Calculated properties

## SrO<sub>2</sub> (strontium oxide) (P4<sub>2</sub>/mnm, No. 136)
BEEF-vdW results
volume of the conventional unit cell (Z = 2): 96.82 Å³

## Al1 C1 In1 Te1 (R3m, No. 160)
PBEsol results
unit-cell volume (hexagonal axes, 12 atoms): 264.0 Å³
volume per atom: 22.00 Å³

## YSc3AlInN6 (Pmm2)
PET-OMat-S (machine-learned potential) results
cell volume: 143.2 Å³
number of atoms in the cell: 12

## Y2RuFeZn (Imm2)
HSEsol results
volume of the unit cell: 195.9 Å³
number of formula units Z: 2

## Y<sub>2</sub>GaGe<sub>2</sub> (yttrium gallium germanide) (P4/mbm, No. 127)
r2SCAN results
unit cell volume: 217.6 Å³
number of formula units Z: 2

## Sc-Rh-Ir compound ScRh<sub>3</sub>Ir<sub>2</sub> (P-3m1, No. 164)
r2SCAN results
unit cell volume: 174.5 Å³
number of atoms in the cell: 12
volume per atom: 14.54 Å³

## LaY<sub>2</sub>MnO (lanthanum yttrium manganese oxide) (P4/mmm, No. 123)
r2SCAN results
conventional cell volume (5 atoms): 115.4 Å³

## GeSiCSn (R3m)
SevenNet-l3i5 (machine-learned potential) results
unit-cell volume (hexagonal axes): 221.4 Å³
number of formula units Z: 3

## Bi1 F1 O1 (R-3m, No. 166)
PET-OMat-S (machine-learned potential) results
cell volume (hexagonal axes, Z = 6): 285.6 Å³

## Ag2CuIn (F-43m)
PET-MAD-S 1.6 (machine-learned potential) results
unit cell volume (Z = 4): 270.5 Å³

## CdSn<sub>3</sub>Se<sub>4</sub> (cadmium tin selenide) (Pm-3m, No. 221)
PBEsol results
unit cell volume: 202.3 Å³
number of atoms in the cell: 8

## PaIr<sub>3</sub>B<sub>2</sub> (protactinium iridium boride) (P6/mmm, No. 191)
r2SCAN results
unit-cell volume: 86.94 Å³
number of atoms in the cell: 6
volume per atom: 14.49 Å³

## Ta-Ru-Ir-Al compound TaRuIrAl (Pmmm, No. 47)
r2SCAN results
unit cell volume (4 atoms): 59.20 Å³

## N4 O2 Ti1 Zr3 (Amm2, No. 38)
PBEsol results
remark: doubtful: it relaxed to a cell whose proportions differ from the given one's by over 8%
conventional cell volume: 332.3 Å³
number of formula units Z: 2

## Al1 B1 K2 O6 Zr1 (R3m, No. 160)
RPBE results
cell volume (hexagonal axes, 33 atoms): 508.9 Å³

## Sc5Si3 (I4/mcm)
r2SCAN results
volume of the unit cell (32 atoms): 626.6 Å³
volume per atom: 19.58 Å³